formula	space group	method	remark	result
MgScHfN3	P3112, No. 151	r²SCAN	-	cell volume (18 atoms) 202.1 Å³
CdMnTe2	P3m1	PBEsol	not the ground state	unit cell volume (Z = 1) 129.2 Å³
2H-tungsten disulfide	P63/mmc, No. 194	rVV10	-	volume of the unit cell (6 atoms) 111.6 Å³
RbTmS2	R-3m	PBE	-	unit cell volume (hexagonal axes) 322.8 Å³; number of formula units Z 3
Ga2S3 (gallium(III) sulfide)	R-3c, No. 167	r²SCAN	-	unit cell volume (hexagonal axes) 545.5 Å³; number of formula units Z 6; volume per atom 18.18 Å³
In2GaPuBr6	R3, No. 146	r2SCAN+rVV10	-	unit-cell volume (hexagonal axes) 1050 Å³; number of formula units Z 3
Ni7PtSi8	P-1, No. 2	r²SCAN	-	cell volume 394.9 Å³; number of atoms in the cell 32; volume per atom 12.34 Å³
CaGa2Al2	P4/nmm, No. 129	r²SCAN	-	volume of the conventional unit cell (Z = 2) 200.6 Å³